DFT results

| formula | space group | functional | result |
|---|---|---|---|
| La₂NiMnO₆ (lanthanum nickel manganite) | P2₁/c, #14 | r²SCAN+U | smallest separation ΔE_min to the next band for near-edge hole states 0.00 eV; m_h* along the lightest direction 0.74 m_0; hole effective mass in the heaviest direction 2.92 m_0; energy separation between the highest and second-highest valence bands at the VBM k-point 0.01 eV; magnitude of the exchange splitting of the conduction band edge 1.04 eV; abs(E_v↑ − E_v↓) 0.59 eV |
| 1T-HfSe2 | P-3m1 | r²SCAN+D4 | smallest separation ΔE_min to the next band for near-edge hole states 0.00 eV; m_h* along the lightest direction 0.31 m_0; hole effective mass in the heaviest direction 1.00 m_0; energy separation between the highest and second-highest valence bands at the VBM k-point 0.00 eV; avg. intralayer electron eff. mass 0.39 m_0 |